Calculated properties

When Zr2CuAs4 (P-4m2) is calculated with PET-OMat-S (machine-learned potential), the unit cell volume (Z = 1) is 131.3 Å³ and the volume per atom is 18.76 Å³.

We ran r2SCAN+rVV10 on CuZnAs (Cmcm) and found that its unit cell volume is 194.2 Å³, its number of formula units Z is 4 and its volume per atom is 16.18 Å³.

When KBe2P3O10 (C2/c) is calculated with r²SCAN, the unit cell volume (Z = 4) is 816.0 Å³ and the volume per atom is 12.75 Å³.

When CdBeZnHgTe4 (I-4) is calculated with SevenNet-l3i5 (machine-learned potential), the unit cell volume (Z = 2) is 496.6 Å³ and the volume per atom is 31.03 Å³.

We ran LDA on GaBAsSb (I212121) and found that its unit cell volume is 314.0 Å³ and its number of atoms in the cell is 16.

We ran r²SCAN on CuScSe2 (P3m1) and found that its unit cell volume is 83.56 Å³ and its number of formula units Z is 1.

When δ-NbN is calculated with PBE, the unit cell volume (Z = 4) is 87.37 Å³.

When HfTaRe2 (Fm-3m) is calculated with r²SCAN, the unit cell volume is 266.9 Å³ and the number of atoms in the cell is 16.

We ran PBE on calcite-type ScBO3 and found that its unit cell volume (hexagonal axes) is 307.4 Å³ and its number of formula units Z is 6.

We ran r²SCAN on Ba2IrNbO6 (Fm-3m) and found that its unit cell volume is 534.0 Å³ and its number of atoms in the cell is 40.

When Ti(N3)Cl3 (P-1) is calculated with r2SCAN+D4, the unit cell volume (14 atoms) is 285.5 Å³.

When Na2ThBr6 (P-31m) is calculated with rVV10, the unit cell volume is 295.0 Å³ and the number of formula units Z is 1.